According to r2SCANh, YGa2 in #191 has a unit cell volume of 62.46 Å³, a number of atoms in the cell of 3 and a volume per atom of 20.82 Å³. At the r2SCAN level, Ca6Ti5GeO18 in #14 shows a unit cell volume (Z = 2) of 660.6 Å³. At the PET-OMat-S (machine-learned potential) level, Ti5Al4 in #193 shows a unit cell volume of 295.4 Å³ and a number of atoms in the cell of 18. At the r2SCAN level, Y5C3 in R-3m shows a unit cell volume (hexagonal axes) of 524.4 Å³, a number of formula units Z of 3 and a volume per atom of 21.85 Å³.